Computed values

Within r2SCAN meta-GGA, ThCr2Si2-type Rh2SrAs2 is found to have a rms displacement at 298 K (Sr, c) of 0.117 Å, a rms displacement at 298 K (Sr, perpendicular to c) of 0.101 Å, a rms displacement at 298 K (Rh, c) of 0.126 Å, a rms displacement at 298 K (Rh, perpendicular to c) of 0.074 Å, a rms displacement at 298 K (As, c) of 0.102 Å and a rms displacement at 298 K (As, perpendicular to c) of 0.091 Å.